[HSE06] PrAgPb in P6₃mc, electrons in the conduction band: thermopower at 300 K for a doping level of 1e+18 cm⁻³ = -16 uV/K, thermopower at 300 K for a doping level of 1e+19 cm⁻³ = -16 uV/K, thermopower at 300 K for a doping level of 1e+20 cm⁻³ = -17 uV/K, thermopower at 300 K for a doping level of 1e+21 cm⁻³ = -19 uV/K
[r2SCAN] BaYPt₂Ga₂ in P-3m1: EFG tensor eigenvalue V_zz for Ba = -14.7 ×10²¹ V/m², asymmetry parameter η of the Ba EFG tensor = 0.00, magnitude of C_Q(Ba) = 83.6 MHz, highest NQR transition frequency for Ba = 41.8 MHz, EFG tensor eigenvalue V_zz for Y = -1.07 ×10²¹ V/m², asymmetry parameter η of the Y EFG tensor = 0.00